[DFT (r2SCAN)] tetragonal GaCd2AgS4 (#121), self-trapped electron (remark: no self-trapped carrier was found): trapping energy = 0.00 eV
[DFT (r2SCAN)] La2Ag2O2TeSe (P4mm), self-trapped hole (remark: no self-trapped carrier was found): trapping energy = 0.00 eV
[r2SCAN+rVV10] tetragonal CdHg2MgTe4 (#121), self-trapped hole (remark: no self-trapped carrier was found): trapping energy = 0.00 eV
[r2SCAN+rVV10] orthorhombic C14H10N6S4Zn (#18), self-trapped electron (remark: the carrier may be free): trapping energy = 0.39 eV, hopping barrier = 0.39 eV
[r2SCAN+rVV10] MgZnTeSe (R3m), self-trapped electron (remark: no self-trapped carrier was found): trapping energy = 0.00 eV
[r2SCAN+rVV10] orthorhombic AlAuTe2 (#72), self-trapped electron (remark: no self-trapped carrier was found): trapping energy = 0.00 eV
[r2SCAN+rVV10] K3BAs2 (C2/c), self-trapped hole (remark: no self-trapped carrier was found): trapping energy = 0.00 eV
[DFT (r2SCAN)] monoclinic Ga2CaO4 (#14), self-trapped electron (remark: no self-trapped carrier was found): trapping energy = 0.00 eV
[DFT (r2SCAN)] BaTe4O9 (C2/c), self-trapped hole: trapping energy = 0.46 eV, level above valence band = 1.51 eV, distortion energy = 1.05 eV, hopping barrier = 0.16 eV
[r2SCAN+rVV10] Mg2HgCdSe4 (I-42m), self-trapped hole (remark: no self-trapped carrier was found): trapping energy = 0.00 eV
[r2SCAN+rVV10] orthorhombic GaTeCl (#58), self-trapped hole (remark: no self-trapped carrier was found): trapping energy = 0.00 eV
[DFT (r2SCAN)] tetragonal ZnCa2N2 (#139), self-trapped electron (remark: no self-trapped carrier was found): trapping energy = 0.00 eV